Simulation summary

Li2ScPuS4 (lithium scandium plutonium sulfide) (P2/m) | r2SCAN | nearest neighbours (Sc–S): 2.60 Å | nearest neighbours (Li–S): 2.65 Å | nearest neighbours (Pu–S): 2.75 Å
MnAu2Ag6 intermetallic (P-1) | HSE06 | calculated band gap: 0.00 eV
Gd2HfO5 (Pnma) | r2SCAN | sizes of spin moments (with spin-orbit coupling, Gd): 6.84 μB
Sn4Se3Te (Pmmm) | r2SCAN | calculated band gap: 0.00 eV
4H-SnS2 (P6_3mc), As on the Sn site, 1 in 8 | LDA (remark: doubtful) | net spin moment of the cell: 0.001 μB | largest spin moment on one atom: 0.000 μB
Sr7La intermetallic (Fm-3m) | r2SCAN | bulk modulus: 14 GPa
amorphous 80.2SiO2-12La2O3-7.8Al2O3 (mol%) | r2SCAN+rVV10 (remark: a learned potential made the glass) | Cahill-Pohl minimum thermal conductivity at 300 K: 0.92 W/(m K) | Cahill-Pohl minimum thermal conductivity at high temperature: 1.0 W/(m K) | longitudinal speed of sound: 5.14 km/s | transverse speed of sound: 2.91 km/s
Sc3Rh4Cu intermetallic (R-3m) | r2SCAN | absorption of a small sphere in water (400 to 700 nm): 17 μm²/μm³ | absorption of a small sphere in water (700 to 1350 nm): 4.7 μm²/μm³
double perovskite Ba2YbNbO6 | r2SCAN (remark: has imaginary modes; without LO-TO splitting) | highest zone-center phonon: 801 cm-1
Chevrel-phase Mo3Te4 | r2SCAN | mean linear thermal expansion (100 K): 7.2 ppm/K | mean linear thermal expansion (200 K): 8.6 ppm/K | mean linear thermal expansion (300 K): 8.9 ppm/K | mean linear thermal expansion (400 K): 8.9 ppm/K | mean linear thermal expansion (500 K): 8.9 ppm/K | mean linear thermal expansion (700 K): 8.7 ppm/K
PbTiO4 (lead titanium oxide) (I4_1md) | r2SCAN | nearest neighbours (Ti–O): 1.96 Å | nearest neighbours (Pb–O): 2.10 Å